Computed values

| Formula | Space group | Theory | Co NQCC (absolute value) [MHz] | Highest NQR transition frequency for Co [MHz] | Principal EFG component Vzz at the Ta site [×10²¹ V/m²] | Asymmetry parameter of the electric field gradient at Ta | Ta NQCC (absolute value) [MHz] | Highest NQR transition frequency for Ta [MHz] |
|---|---|---|---|---|---|---|---|---|
| KCoTaSe₃ | P2₁/m | r2SCAN | 56.8 | 11.4 | -12.4 | 0.21 | 954 | 204 |